[r²SCAN+rVV10] C14H12Co3N2O12 (space group No. 2): onset of opposite-spin states below the top of the valence band = 0.07 eV, fully spin-polarised energy range at the bottom of the conduction band = 0.32 eV
[r²SCAN+U] yttrium cobalt chromium oxide (Y4CoCr3O12) (space group No. 2): onset of opposite-spin states below the top of the valence band = 0.05 eV, fully spin-polarised energy range at the bottom of the conduction band = 0.17 eV
[r²SCAN+U] potassium iron fluoride (K4Fe3F12) (space group No. 12): onset of opposite-spin states below the top of the valence band = 2.07 eV, fully spin-polarised energy range at the bottom of the conduction band = 1.97 eV
[DFT-r2SCAN] ReK3ClF6 (space group No. 127): onset of opposite-spin states below the top of the valence band = 2.15 eV, fully spin-polarised energy range at the bottom of the conduction band = 1.45 eV